Task: estimate the GGA-PBEsol result for TcIr3PtBe3 in P4mm.
Answer: conventional cell volume 92.80 Å³ and number of atoms in the cell 8

Q: What does LDA give for trigonal SnCdZn2O4 in No. 156?
A: The cell volume is 111.4 Å³ and the number of atoms in the cell is 8.

Task: estimate the r2SCAN+rVV10 result for TiMn3RuP4 in C2/m.
Answer: cell volume 496.4 Å³ and number of formula units Z 4

Task: estimate the r²SCAN result for Sr2Cu2SSeF2 in P4mm.
Answer: cell volume V (Z = 1) 140.1 Å³ and volume per atom 17.51 Å³

Task: estimate the MACE-MPA-0 (machine-learned potential) result for trigonal Ce2HfO6 in No. 164.
Answer: unit-cell volume (9 atoms) 114.1 Å³

Q: What does GGA-PBEsol give for orthorhombic Lu7Ni2Te2 in No. 44?
A: The unit cell volume (Z = 2) is 516.8 Å³.

Task: estimate the HISS result for cubic Ni3In in No. 221.
Answer: unit-cell volume (Z = 1) 51.12 Å³

Task: estimate the HSE06 result for tetragonal AgCuBi in No. 107.
Answer: unit cell volume 120.9 Å³, number of formula units Z 2 and volume per atom 20.15 Å³